| formula | symmetry | method | average nearest-neighbor distance around Ga (CN = 6) [Å] |
|---|---|---|---|
| Cs₂AlGaC₄O₁₂ | P-1 | DFT-HSE06 | 1.973 |